Q: What does r2SCAN give for Ti3WN4 [Pm-3m]?
A: The ρ is 8.28 g/cm3, the cohesive energy is 6.59 eV/atom and the density of states at the Fermi level is 0.49 per eV per atom.

Q: What does r²SCAN+rVV10 give for Ag2HgSiSe4 [Pmn21, No. 31]?
A: The ρ is 6.24 g/cm3, the ΔE vs. competing phases is 18 meV per atom and the cohesive energy is 3.14 eV/atom.

Q: What does r²SCAN+rVV10 give for melt-quenched amorphous Ge0.46Te0.05Se0.49 (remark: a learned potential made the glass)?
A: The mass density is 4.78 g/cm3.

Q: What does optB86b-vdW give for CaCu2S2 [P-3m1, No. 164]?
A: The ρ is 4.52 g/cm3 and the ΔE vs. competing phases is 12 meV per atom.

Q: What does r²SCAN+rVV10 give for Pd12Ag6Hg14Cd15S10 [P-4m2, No. 115]?
A: The ρ is 9.64 g/cm3, the ΔE vs. competing phases is 52 meV per atom, the cohesive energy is 2.72 eV/atom and the density of states at the Fermi level is 0.18 per eV per atom.

Q: What does r2SCAN give for Sc3Sb2Se [P-3m1]?
A: The ρ is 5.34 g/cm3, the cohesive energy is 4.63 eV/atom and the density of states at the Fermi level is 0.332 per eV per atom.

Q: What does r2SCAN give for Sr2GeO3 [P21/c, No. 14]?
A: The ρ is 4.98 g/cm3, the ΔE vs. competing phases is 11 meV per atom and the cohesive energy is 5.25 eV/atom.

Task: estimate the r2SCAN result for PrPdSn [Pnma, No. 62].
Answer: ρ 8.47 g/cm3, ΔE vs. competing phases -43 meV per atom and density of states at the Fermi level 0.67 per eV per atom

Q: What does r2SCAN give for Ge3O5 [P21/c]?
A: The ρ is 5.32 g/cm3, the ΔE vs. competing phases is 162 meV per atom and the cohesive energy is 4.77 eV/atom.

Q: What does r²SCAN+rVV10 give for melt-quenched amorphous Si0.74B0.26O1.87 (remark: a learned potential made the glass)?
A: The mass density is 2.170 g/cm3, the E is 54.556 GPa, the mean coordination of the cations is 3.738, the mean bond length is 1.569 Å and the energy of formation is -2.846 eV/atom.

Q: What does r2SCAN give for Li2Sr2O3 [I4/mmm, No. 139]?
A: The ρ is 3.88 g/cm3, the ΔE vs. competing phases is 178 meV per atom and the cohesive energy is 4.55 eV/atom.

Q: What does r2SCAN give for Ta2NiMo6 [C2/m]?
A: The ρ is 11.73 g/cm3, the nearest-neighbor distance averaged over all atoms is 2.676 Å, the a-axis lattice constant is 13.21 Å, the lattice constant b is 4.460 Å, the c-axis length is 5.156 Å and the lattice parameter β (conventional cell) is 111.8 degrees.